Simulation summary

Al2Se2S (P1) | rev-vdW-DF2 (remark: doubtful: it includes the strain energy of another functional's geometry) | mixing energy relative to Al2S3 and Al2Se3 in the Imm2 structure: 5.777 meV/atom